Crystal  Space group  Theory  Result
Pt2SbTe  R3m  r²SCAN+rVV10  calculated electronic band gap of a single layer 0.00 eV
C7H5KOS  C2/c  r²SCAN+rVV10  calculated electronic band gap of a single layer 2.66 eV; calculated monolayer direct band gap 2.67 eV
TeSe2  R-3m  r²SCAN+rVV10  calculated electronic band gap of a single layer 0.67 eV; calculated monolayer direct band gap 1.22 eV; calculated energy gap of an isolated layer including spin–orbit effects 0.54 eV
PaHSe2  R3m  HSE06  calculated electronic band gap of a single layer 2.29 eV
ThSbNSe2  P4/nmm  r²SCAN+rVV10  calculated electronic band gap of a single layer 0.13 eV; calculated energy gap of an isolated layer including spin–orbit effects 0.00 eV
GeO  Pca21  HSE06  calculated electronic band gap of a single layer 4.32 eV